Simulation summary

compound  symmetry  functional  result
CdHgS2  #115  PBEsol  cell volume 100.6 Å³; number of formula units Z 1
CoMgSb  #216  HISS  unit cell volume (12 atoms) 210.5 Å³; volume per atom 17.54 Å³
Al3Ga2N4P2Sc  #8  MACE-MPA-0 (machine-learned potential)  cell volume V 353.8 Å³; number of formula units Z 2
NSn3Th  #166  r²SCAN  volume of the unit cell (hexagonal axes) 761.7 Å³; number of atoms in the cell 30
Zr2Si  I4/mcm  r²SCAN  volume of the conventional unit cell (Z = 4) 232.8 Å³
TaTiN2  Cmc21  HSE06  unit-cell volume (16 atoms) 162.0 Å³; volume per atom 10.13 Å³
HfO6RuSn2  #123  RPBE  unit cell volume (10 atoms) 135.9 Å³
CHfSbZr  #187  PET-OMat-S (machine-learned potential)  unit cell volume 142.2 Å³; number of formula units Z 2